Calculations on iron vanadate-II with r²SCAN+U yield a unit cell volume of 286.6 Å³ and a number of atoms in the cell of 24.
Calculations on rhombohedral Hf2CN (R-3m, No. 166) with GGA-PBE yield a unit-cell volume (hexagonal axes) of 146.7 Å³ and a number of atoms in the cell of 12.